Calculations on the calcium ruthenium fluoride Ca2RuF8 [C2/m, no. 12] with DFT-r2SCAN yield a Neel temperature of 2.6 K, a mean field temperature of 5.5 K, a Curie Weiss temperature of -7.4 K, a magnon bandwidth of 1.7 meV, a fastest magnon speed of 0.99 km/s and a slowest magnon speed of 0.31 km/s. Calculations on Ba$_3$Sr$_4$In$_4$ [#71] with DFT-r2SCAN yield a resistivity times mean free path along worst axis of 112 ×10⁻¹⁶ Ω m² and a spin polarisation of current of 59 %. With DFT-r2SCAN, we obtain for SrZnGaAl$_2$ [#44] a mean interband ε2 from 800 to 2500 nm of 25. With r2SCAN+rVV10, harmonic, we obtain for Al$_2$BiSb [#115] a lowest optical phonon at Γ (negative if imaginary) by r2SCAN of 56 cm⁻¹, a highest phonon at Γ without the LO shift by r2SCAN of 334 cm⁻¹, a lowest phonon among the waves that double the cell (negative if imaginary) by r2SCAN of 37 cm⁻¹, a most imaginary phonon (negative, or 0 if there is none) by r2SCAN of 0 cm⁻¹, a top of the phonon spectrum by r2SCAN of 335 cm⁻¹ and a mean phonon frequency by r2SCAN of 185 cm⁻¹.